First-principles data

Na4Cd2Si3O10 in C2/c
functional: DFT (r2SCAN)
unit cell volume: 1005 Å³
number of formula units Z: 4

Cs2Se in Fdd2
functional: PBEsol+D3
volume of the unit cell: 1080 Å³
number of atoms in the cell: 24

La5Sn2Ge in Pbam
functional: PET-OMat-S (machine-learned potential)
unit cell volume: 530.7 Å³
number of formula units Z: 2

CsPdPaTe3 in P21/m
functional: r2SCAN+rVV10
conventional cell volume: 423.1 Å³
number of formula units Z: 2
volume per atom: 35.26 Å³

CaZnGeS4 in I-4
functional: DFT (PBEsol)
volume of the unit cell: 301.8 Å³
number of formula units Z: 2
volume per atom: 21.56 Å³

CoP in Pnma
functional: revPBE+D3
volume of the conventional unit cell (Z = 4): 86.72 Å³

K2MgCdAs2 in P-4m2
functional: DFT (PBEsol)
cell volume: 159.0 Å³
number of formula units Z: 1
volume per atom: 26.50 Å³

CsRbTeF6 in P3
functional: hybrid DFT (HSE06)
unit cell volume (Z = 1): 177.8 Å³
volume per atom: 19.76 Å³

B2 RuSc in Pm-3m
functional: DFT (PBEsol)
volume of the conventional unit cell: 31.84 Å³
number of atoms in the cell: 2

PAuF6 in Fm-3m
functional: SevenNet-l3i5 (machine-learned potential)
unit cell volume: 591.6 Å³
number of formula units Z: 4

CrAl in Fd-3m
functional: DFT (LDA)
unit-cell volume: 193.7 Å³
number of formula units Z: 8
volume per atom: 12.11 Å³

PrZnSbO in P4/nmm
functional: DFT (r2SCAN)
cell volume V: 169.4 Å³
number of formula units Z: 2

LaY5Ni4Au4 in P1
functional: hybrid DFT (HSE06)
unit cell volume: 302.1 Å³
number of formula units Z: 1
volume per atom: 21.58 Å³

SiC3 in Cm
functional: Tersoff (force field)
unit cell volume (Z = 4): 142.2 Å³

Al5SeP4 in R-3m
functional: PET-MAD-S 1.6 (machine-learned potential)
cell volume (hexagonal axes): 502.8 Å³
number of formula units Z: 3

D023 MnPd3 in I4/mmm
functional: DFT (r2SCAN)
unit cell volume: 237.8 Å³
number of atoms in the cell: 16

RbNbCl6 in C2/m
functional: vdW-DF-C09
conventional cell volume (Z = 2): 436.9 Å³
volume per atom: 27.30 Å³

Cs2PdAuCl5 in P4/mmm
functional: DFT (LDA)
unit-cell volume (Z = 1): 241.1 Å³

Pb2Zn3S4Se in R3m
functional: PET-MAD-S 1.6 (machine-learned potential)
volume of the unit cell (hexagonal axes, Z = 3): 758.8 Å³
volume per atom: 25.29 Å³

ordered Mg0.25Cd0.25Zn0.5O in Cm
functional: PET-OMat-S (machine-learned potential)
unit cell volume: 214.9 Å³
number of atoms in the cell: 16
volume per atom: 13.43 Å³

Cu3PS4 in P-43m
functional: MS2
conventional cell volume (8 atoms): 138.3 Å³

LiK2AgO2 in I4/mmm
functional: r2SCAN+D3(BJ)
cell volume: 229.2 Å³
number of formula units Z: 2

Mg2CdTe3 in Cc
functional: HSE06+D3
unit cell volume: 779.5 Å³
number of formula units Z: 4

Cs2PdAuF6 in Fm-3m
functional: DFT (PBE)
volume of the conventional unit cell (Z = 4): 730.5 Å³